Computed values

According to DFT-r2SCAN, La$_4$GaSnO (space group Cmcm, orthorhombic) has an oxygen 2p occupation number per atom of 4.7 and an occupied O 2p band centre relative to E$_F$ of -5.40 eV.
According to DFT-r2SCAN, FeRh$_5$Zn$_2$ (space group I4/mmm, tetragonal) has a G-modulus of 94.0 GPa, a Young's modulus E of 246 GPa, a Poisson ratio (ν) of 0.31, a calculated density of 10.8 g/cm^3, a bulk modulus under hydrostatic loading of 215 GPa and a universal anisotropy index (5G_V/G$_R$ + K$_V$/K$_R$ − 6) of 1.1.